Computed values

Crystal, Space group, System, Theory, Remark, Result
Sr2RhCoSi2, P-4m2, +2.4% biaxial strain in the (001) plane, PBEsol, -, "density of states within about 0.2 eV of the Fermi level 0.620 states/eV per atom; mean in-plane stress, positive in tension 3.083 GPa"
RhPtNiGa, F-43m, "(110)-oriented surface, 8.4 Å thick", r2SCAN, -, density of states within about 0.2 eV of the Fermi level 0.747 states/eV per atom; spin polarisation near the Fermi level -47.60 %; largest spin moment on one atom 1.038 μB
TiPdGe, P-62m, -, LAK, -, density of states within about 0.2 eV of the Fermi level 0.449 states/eV per atom
CsAgAsCl6, C2, -, TM, "doubtful: the average over energy may be far from the value at the Fermi level itself, and can even change the other way", density of states within about 0.2 eV of the Fermi level 0.590 states/eV per atom
La2Pd2Cd, P4/mbm, -, r2SCAN, doubtful, density of states within about 0.2 eV of the Fermi level 0.722 states/eV per atom
Heusler MnCo2Sb, Fm-3m, -, LDA (VWN), -, density of states within about 0.2 eV of the Fermi level 0.904 states/eV per atom; mean Fermi velocity 2.417 10⁵ m/s; spin polarisation near the Fermi level -47.06 %; largest spin moment on one atom 3.349 μB
Ti4ZnInN2, P-6m2, "[1-100] axis strained by -3%, remaining dimensions unchanged", AM05, -, density of states within about 0.2 eV of the Fermi level 0.469 states/eV per atom
Sc3RuIr2In3, P-62m, -, PBEsol, doubtful, density of states within about 0.2 eV of the Fermi level 0.825 states/eV per atom
ZnAu2Al, Cm, -, LDA, -, density of states within about 0.2 eV of the Fermi level 0.230 states/eV per atom; mean Fermi velocity 10.61 10⁵ m/s
Ni3Au2Zn3, P-4m2, -1.5% uniaxial deformation along [001], PBEsol, -, "density of states within about 0.2 eV of the Fermi level 0.385 states/eV per atom; energy relative to the unstrained cell 0.794 meV/atom; uniaxial stress, positive in tension -1.427 GPa"
NbMoInC, P-3m1, -, HSE06, -, density of states within about 0.2 eV of the Fermi level 0.399 states/eV per atom
EuSi2, I4/mmm, -, PBEsol, -, density of states within about 0.2 eV of the Fermi level 1.532 states/eV per atom; mean Fermi velocity 1.954 10⁵ m/s; spin polarisation near the Fermi level 70.86 %; largest spin moment on one atom 6.569 μB
ZrPt2Zn, P4/mmm, -, r²SCAN+SOC, -, density of states within about 0.2 eV of the Fermi level 0.643 states/eV per atom; mean Fermi velocity 3.792 10⁵ m/s
Ba2Al3Sn, Pmm2, on the lattice of Ba2Ga3Sn, PBEsol, -, "density of states within about 0.2 eV of the Fermi level 0.600 states/eV per atom; Drude plasma energy (mean over directions) 2.495 eV; resistivity times mean free path, ρλ (mean over directions) 27.75 10⁻¹⁶ Ω m²"
Mg2ScZrAu2Cu2, P-4m2, in the Mg2ScZrAu2Ag2 lattice, rSCAN, -, density of states within about 0.2 eV of the Fermi level 0.591 states/eV per atom
Zr2Ti2GeSi, P4mm, -, WC, -, density of states within about 0.2 eV of the Fermi level 0.890 states/eV per atom